Calculated properties

GaP(100) with a TiAl overlayer by r²SCAN → interface energy 0.37 J/m²
YHfCu (I4/mmm, No. 139) by r²SCAN → resistivity–mean free path product along the worst axis 65.6 ×10⁻¹⁶ Ω m²
non-crystalline AlSiON (26 at.% Al, 14 at.% Si, 45.5 at.% O and 14.4 at.% N) by a learned potential → dens. 2.835 g/cc, total atomic number density 84.232 atoms/nm³, average cation coordination number 4.220
ordered AgScS₁.₅Se₀.₅ (C2, No. 5) by GGA-PBEsol → transverse acoustic velocity vT in polycrystalline form 1.398 km/s, Debye temperature ΘD from the average sound velocity 164.2 K
Sr3Pd2O6 (C2/c), at 600 K by r²SCAN → phonon frequency below which 50% of the heat is carried 63 cm⁻¹, phonon frequency below which 90% of the heat is carried 170 cm⁻¹
Ba₄SbN (C2/c, No. 15) by r2SCAN+rVV10 → mean net atomic charge of Ba from Bader analysis 0.95 e, mean net atomic charge of Sb from Bader analysis -1.93 e, mean net atomic charge of N from Bader analysis -1.84 e
amorphous Ba0.5P0.5O1.5N0.17 on GaN by dielectric-dependent PBE0 (remark: a learned potential made the glass) → theoretical band gap of the dielectric 6.965 eV
Al₂Ge₂O₇ (C2/c, No. 15) by r2SCAN shifted to the HSE06 gap → refractive index extrapolated to infinite wavelength 1.68, electronic part of the relative permittivity (εel) 2.83, optical constant n at 589 nm 1.70, Δn(λ → ∞) 0.017, Δn(589 nm) 0.018, Vd 62
LuNpO₄ (R-3m, No. 166) by r²SCAN → valence band effective density of states Nv at 300 K 4e+19 per cm³, energy offset ΔE to the next same-spin valence band 0.55 eV, energy spacing ΔE between the α- and β-spin valence-band tops 1.81 eV
Na₅Nb₂F₁₃ (C2/m, No. 12) by r2SCAN shifted to the HSE06 gap → n (λ = 589 nm, E at 17° to b) 1.49, n (λ = 589 nm, E at 13° to c) 1.51, refractive index at 589 nm in a direction 16° from the a axis 1.52
InAlPAs (P3m1), -3% uniaxial strain along [1-100] by GGA-PBEsol → E_strained − E_unstrained 6.542 meV atom⁻¹, tension-positive uniaxial stress -2.808 GPa
Li₂VCl₄ (Cmmm, No. 65) by r2SCAN+U → hull distance 0.0 meV atom⁻¹, crystallographic density Dx 2.52 g/cc
AgMg₂GaSe₄ (I-42m, No. 121), T/K = 300 by r2SCAN+rVV10 → cubic anharmonic force as a percentage of the harmonic force at classical thermal displacements 22, Γ_4ph as a percentage of Γ_total for heat-carrying phonons 24, coherence contribution to lattice thermal conductivity in percent 4
Co2HTeO6 (P1) by r2SCAN+U → theoretical direct band gap 2.93 eV, theoretical Eg (with SOC) 2.88 eV
Sr₂PdGa₃ (P-6m2, No. 187) by GGA-PBEsol → electron-phonon resistivity at 300 K 30.2 uOhm cm
CoNi2 (I41/amd) by r²SCAN → unscreened Drude plasma energy 6.68 eV, minimum unscreened plasma energy over polarizations 6.51 eV, lowest plasmon frequency 11.62 eV, plasmonic FOM (−Re ε/Im ε) at 633 nm 0.52, fraction of incident sunlight absorbed by an opaque specimen 27 %, T_vis of a 10 nm film 18 %